LaCoRhPt3 (Imma) was studied in HSE12s (remark: not the ground state), where its volume of the conventional unit cell equals 435.0 Å³ and its number of atoms in the cell equals 24.
BaSrBi4O12 (P2/m) was studied in DFT (PBE), where its volume of the unit cell (18 atoms) equals 314.7 Å³.